Computed values

| Compound | Space group | Case | Functional | Remark | Result |
|---|---|---|---|---|---|
| B2 Ca1 Cu1 Pt6 | P6/mmm, hexagonal | - | r2SCAN | - | imaginary part of the interband dielectric function at 3 eV 11; imaginary part of the interband dielectric function at 5 eV 6.2 |
| ordered Mg₀.₂₅Cd₀.₇₅Te | I4̄2m, tetragonal | missing Cd atom, site 4d at 0 0.5 0.25 | r2SCAN+rVV10 with HSE06 band edges | further charges may be stable | N_unpaired (q = +2) 0.00; N_unpaired (q = 0) 0.00; N_unpaired (q = -1) 1; N_unpaired (q = -2) 0.00 |
| CoAl2Cl8 | C2/c | - | r2SCAN+U+rVV10 | - | magnitude of the Al quadrupole coupling constant 6.22 MHz; highest nuclear quadrupole resonance frequency of aluminum 1.78 MHz |
| AgGaSe2O8 | C2/m | - | HSE12s | - | calculated energy band gap 3.71 eV |
| Al1 K1 Se1 Te1 | P222₁, orthorhombic | - | PBEsol | - | hole effective mass (harmonic mean over directions) 0.510 m_e; energy relative to the ordered I212121 structure -5.529 meV/atom |
| La1 Mn1 Ni2 | R3̄m, rhombohedral | - | r2SCAN | - | formation energy per atom -0.23 eV/atom |
| C₃H₅ClN₄O₄ | P2₁/c, monoclinic | - | r2SCAN+rVV10 | - | valence-band separation Ev1 − Ev2 0.00 eV |
| Hg1 Mg2 S4 Zn1 | R3m, rhombohedral | - | PET-OMat-S (machine-learned potential) | - | elastic stiffness constant C44 17.82 GPa; ν (Hill average) 0.337; polycrystalline P-wave velocity 4.591 km/s; transverse sound velocity vt of the polycrystalline aggregate 2.278 km/s; Debye temperature from elastic constants 266.6 K |
| amorphous Pr0.6Al0.4O1.5 on Si | - | - | dielectric-dependent PBE0 | a learned potential made the glass; this method failed its lab check; 4f levels left out | calculated electronic band gap of the insulating layer 5.751 eV |
| Nb1 W1 | - | thin film exposing the (010) face, about 11 Å thick ({100} on the underlying cubic axes), with Ta for the outermost W | HSE06 | - | electronic density of states near the Fermi level (within about 0.2 eV) 0.925 states/eV per atom |
| amorphous BAlSiOxNy (B:Al:Si = 37:36:27, O:N = 68:32) | - | - | r2SCAN | a learned potential made the glass | ε(0) 6.400 |
| Ag1 Ga1 Se4 Si1 | I4̄, tetragonal | - | PET-OMAD-S (machine-learned potential) | without LO-TO splitting | highest optical phonon frequency at Γ 412 cm^-1 |